First-principles data

| compound | symmetry | theory | remark | result |
|---|---|---|---|---|
| Ni₂CdTeO₆ | R3, no. 146 | r²SCAN+U | - | unit-cell volume (hexagonal axes, Z = 3) 339.3 Å³ |
| Ta₂CdC (tantalum cadmium carbide) | P6₃/mmc, no. 194 | r2SCAN | - | volume of the conventional unit cell (Z = 2) 123.7 Å³ |
| CrB-type ZrSi | - | OFR2 | - | cell volume (8 atoms) 139.1 Å³ |
| rock-salt NbC | - | PBE | - | unit cell volume 90.07 Å³; number of atoms in the cell 8 |
| CdKCO₃F | P6̄m2, no. 187 | PBEsol+D3(BJ) | - | cell volume V 95.48 Å³; number of atoms in the cell 7; volume per atom 13.64 Å³ |
| SnCdHg₃S₅ (tin cadmium mercury sulfide) | R3m, no. 160 | HSE06 | - | conventional cell volume (hexagonal axes, 30 atoms) 819.5 Å³ |
| BaAg3In | I4mm | r2SCAN | - | volume of the conventional unit cell (Z = 2) 261.9 Å³ |
| Li₃Mg₂BiO₆ (lithium magnesium bismuth oxide) | C2/m, no. 12 | HISS+SOC | - | cell volume V (Z = 2) 233.8 Å³ |
| BaSrPd4As4 | C2/m | PBE | - | cell volume (20 atoms) 421.2 Å³ |
| intermetallic VBe₂ | Fd3̄m, no. 227 | r2SCAN | - | volume of the conventional unit cell 231.4 Å³; number of formula units Z 8 |
| ordered LiBa₀.₅Ca₀.₅Sb | P3̄m1, no. 164 | HSE06 | - | volume of the conventional unit cell (6 atoms) 167.1 Å³ |
| gadolinium aluminum garnet (Al₅Gd₃O₁₂) | - | PBEsol | - | unit-cell volume (160 atoms) 1764 Å³; volume per atom 11.02 Å³ |
| CrSO₄F | I4̄, no. 82 | r²SCAN+U | - | unit-cell volume (Z = 2) 146.2 Å³; volume per atom 10.44 Å³ |
| intermetallic Tm₃Ni₂Ga₉ | Immm, no. 71 | r2SCAN | - | cell volume V (28 atoms) 472.4 Å³ |
| TiNb₃Co₄Ge₄ (titanium niobium cobalt germanide) | P4̄3m, no. 215 | r2SCAN | - | unit-cell volume (12 atoms) 181.3 Å³ |
| CuSn₂As₃ (copper tin arsenide) | Cc, no. 9 | r2SCAN | - | volume of the conventional unit cell (Z = 4) 613.4 Å³ |
| intermetallic BaMgAg₂Ga | Imm2, no. 44 | HSE06 | doubtful: it relaxed to a cell whose proportions differ from the given one's by over 8% | cell volume 255.7 Å³; number of formula units Z 2 |
| ordered Cs₀.₅Rb₀.₅O₃Cl | R3m, no. 160 | PBE+D3 | doubtful: it relaxed to a cell whose proportions differ from the given one's by over 8% | volume of the conventional unit cell (hexagonal axes, 30 atoms) 562.8 Å³ |
| antiperovskite Co₄N | - | revTPSS | - | unit-cell volume 50.01 Å³; number of formula units Z 1 |
| P₂O₂Cl₂F₂ | P2₁/m, no. 11 | r²SCAN+D4 | - | unit cell volume (16 atoms) 312.3 Å³; volume per atom 19.52 Å³ |
| CuPbTe₂O₇ | Pbcm, no. 57 | r2SCAN | - | cell volume V (44 atoms) 599.7 Å³ |
| BaSrPtZn | R3m | LDA | - | cell volume (hexagonal axes) 382.0 Å³; number of formula units Z 3; volume per atom 31.83 Å³ |
| AlIn₂P₂As | P3m1, no. 156 | PBE | - | volume of the unit cell (6 atoms) 152.0 Å³ |
| Sb₂B₃N₅ | R3m, no. 160 | r2SCAN | - | conventional cell volume (hexagonal axes, Z = 3) 286.6 Å³ |
| YAl₃S₆ (yttrium aluminum sulfide) | Pa3̄, no. 205 | r²SCAN+rVV10 | - | conventional cell volume 1801 Å³; number of formula units Z 8 |
| intermetallic PdAuIn₂ | P3̄m1, no. 164 | r²SCAN-L | - | conventional cell volume 87.47 Å³; number of formula units Z 1 |
| MnHfF₈ (manganese hafnium fluoride) | P4₂/mmc, no. 131 | r2SCAN | - | unit-cell volume 316.8 Å³; number of formula units Z 2 |
| Ti2CrMo3 | R-3m | LDA | - | cell volume V (hexagonal axes, Z = 3) 274.2 Å³ |
| trirutile Ta₂NiO₆ | - | r2SCAN | - | cell volume 203.0 Å³; number of atoms in the cell 18 |
| Co₂CaSiGe | I4mm, no. 107 | PBEsol | - | cell volume V (10 atoms) 150.8 Å³ |
| VZrCaSrO₆ | F4̄3m, no. 216 | PET-OMat-S (machine-learned potential) | - | cell volume (Z = 4) 517.7 Å³ |
| intermetallic AuAg₂In | Fm3̄m, no. 225 | WC | - | conventional cell volume 287.3 Å³; number of atoms in the cell 16; volume per atom 17.95 Å³ |